Q: What does a learned potential give for a-Al$_{0.66}$Si$_{0.23}$Ta$_{0.11}$O$_{1.725}$?
A: The density ρ is 3.388 g cm⁻³, the number of atoms per unit volume is 77.457 atoms/nm³ and the average cation CN is 4.421.